1. CaBPO5 (calcium borophosphate) (P3121, #152), p-type conduction: r2SCAN + spin-orbit coupling maximum power factor divided by relaxation time at 300 K 20 ×10¹⁰ W/(m K² s), maximum power factor divided by relaxation time at 600 K 32 ×10¹⁰ W/(m K² s), maximum power factor divided by relaxation time at 900 K 37 ×10¹⁰ W/(m K² s)
2. ordered Hf0.5Ti0.5O2 (I41/a, #88), conduction electrons: HSE06 + spin-orbit coupling maximum power factor divided by relaxation time at 300 K 22 ×10¹⁰ W/(m K² s), maximum power factor divided by relaxation time at 600 K 38 ×10¹⁰ W/(m K² s), maximum power factor divided by relaxation time at 900 K 42 ×10¹⁰ W/(m K² s)
3. ZrI2 (Pmn21), electrons: r2SCAN + spin-orbit coupling (remark: The undoped crystal's own electrons and holes change the coefficient by 10 μV/K or more up to 10¹⁸ per cm³ at 300 K, up to 10²⁰ at 600 K and up to 10²⁰ at 900 K, and the second set's often at heavier doping and lower temperature too. Those values hang on the gap, and on giving electrons and holes the same relaxation time. r2SCAN usually makes a gap too narrow. HSE06 gives these bands a gap of 0.65 eV) maximum power factor divided by relaxation time at 300 K 20 ×10¹⁰ W/(m K² s), maximum power factor divided by relaxation time at 600 K 36 ×10¹⁰ W/(m K² s), maximum power factor divided by relaxation time at 900 K 42 ×10¹⁰ W/(m K² s)
4. ZnAl10O16 (R3m, #160), p-type conduction: HSE06 + spin-orbit coupling (remark: The holes are so heavy that they may hop rather than move in bands, which the calculation assumes) maximum power factor divided by relaxation time at 300 K 10 ×10¹⁰ W/(m K² s), maximum power factor divided by relaxation time at 600 K 9.8 ×10¹⁰ W/(m K² s), maximum power factor divided by relaxation time at 900 K 12 ×10¹⁰ W/(m K² s)
5. InAl4Sb5 (Imm2), electrons: r2SCAN + spin-orbit coupling maximum power factor divided by relaxation time at 300 K 24 ×10¹⁰ W/(m K² s), maximum power factor divided by relaxation time at 600 K 70 ×10¹⁰ W/(m K² s), maximum power factor divided by relaxation time at 900 K 110 ×10¹⁰ W/(m K² s)
6. PrBi2O4Cl (P4/mmm, #123), conduction electrons: r2SCAN + spin-orbit coupling maximum power factor divided by relaxation time at 300 K 2.5 ×10¹⁰ W/(m K² s), maximum power factor divided by relaxation time at 600 K 7.0 ×10¹⁰ W/(m K² s), maximum power factor divided by relaxation time at 900 K 12 ×10¹⁰ W/(m K² s)
7. TlSbF6 (thallium hexafluoroantimonate) (R-3m, #166), p-type conduction: r2SCAN + spin-orbit coupling maximum power factor divided by relaxation time at 300 K 24 ×10¹⁰ W/(m K² s), maximum power factor divided by relaxation time at 600 K 33 ×10¹⁰ W/(m K² s), maximum power factor divided by relaxation time at 900 K 36 ×10¹⁰ W/(m K² s)
8. InAl(BO3)2 (R-3, #148), conduction electrons: HSE06 + spin-orbit coupling maximum power factor divided by relaxation time at 300 K 3.3 ×10¹⁰ W/(m K² s), maximum power factor divided by relaxation time at 600 K 9.1 ×10¹⁰ W/(m K² s), maximum power factor divided by relaxation time at 900 K 16 ×10¹⁰ W/(m K² s)
9. Sr2LaTa3O11 (Immm, #71), p-type conduction: HSE06 + spin-orbit coupling maximum power factor divided by relaxation time at 300 K 9.3 ×10¹⁰ W/(m K² s), maximum power factor divided by relaxation time at 600 K 19 ×10¹⁰ W/(m K² s), maximum power factor divided by relaxation time at 900 K 29 ×10¹⁰ W/(m K² s)
10. TaVO5 (P21/c, #14), conduction electrons: r2SCAN + spin-orbit coupling maximum power factor per unit relaxation time (PF/τ) for Seebeck magnitudes ≥ 100 μV/K at 300 K 4.7 ×10¹⁰ W/(m K² s)
11. In2SiTe (I-42d), electrons: HSE06 + spin-orbit coupling maximum power factor per unit relaxation time (PF/τ) for Seebeck magnitudes ≥ 100 μV/K at 300 K 1.0 ×10¹⁰ W/(m K² s), maximum power factor per unit relaxation time (PF/τ) for Seebeck magnitudes ≥ 100 μV/K at 600 K 40 ×10¹⁰ W/(m K² s)
12. AgInSnS4 (Imma, #74), conduction electrons: HSE06 + spin-orbit coupling maximum power factor per unit relaxation time (PF/τ) for Seebeck magnitudes ≥ 100 μV/K at 300 K 1.7 ×10¹⁰ W/(m K² s), maximum power factor per unit relaxation time (PF/τ) for Seebeck magnitudes ≥ 100 μV/K at 600 K 5.0 ×10¹⁰ W/(m K² s), maximum power factor per unit relaxation time (PF/τ) for Seebeck magnitudes ≥ 100 μV/K at 900 K 17 ×10¹⁰ W/(m K² s)
13. ordered Sr0.2Ca0.8Te (I4/mmm, #139), p-type conduction: r2SCAN + spin-orbit coupling maximum power factor divided by relaxation time at 300 K 5.0 ×10¹⁰ W/(m K² s), maximum power factor divided by relaxation time at 600 K 12 ×10¹⁰ W/(m K² s), maximum power factor divided by relaxation time at 900 K 20 ×10¹⁰ W/(m K² s)
14. Ga2AlSb3 (I-4m2, #119), conduction electrons: r2SCAN + spin-orbit coupling (remark: The undoped crystal's own electrons and holes change the coefficient by 10 μV/K or more up to 10¹⁸ per cm³ at 900 K, and the second set's often at heavier doping and lower temperature too. Those values hang on the gap, and on giving electrons and holes the same relaxation time. r2SCAN usually makes a gap too narrow. HSE06 gives these bands a gap of 0.96 eV) maximum power factor per unit relaxation time (PF/τ) for Seebeck magnitudes ≥ 100 μV/K at 900 K 77 ×10¹⁰ W/(m K² s)
15. BiScO3 (bismuth scandate) (Pnma, #62), conduction electrons: r2SCAN + spin-orbit coupling maximum power factor divided by relaxation time at 300 K 21 ×10¹⁰ W/(m K² s), maximum power factor divided by relaxation time at 600 K 37 ×10¹⁰ W/(m K² s), maximum power factor divided by relaxation time at 900 K 44 ×10¹⁰ W/(m K² s)